First-principles data

[r2SCAN+rVV10] ArSe2 [P2, no. 3]: computed E_g (direct) = 2.23 eV